- MgBeSe2 in P-4m2: DFT (PBEsol) (remark: doubtful: the cell and its end members may not have kept one structure) alloy formation enthalpy from the F-43m parent compounds MgSe and BeSe 71.60 meV atom⁻¹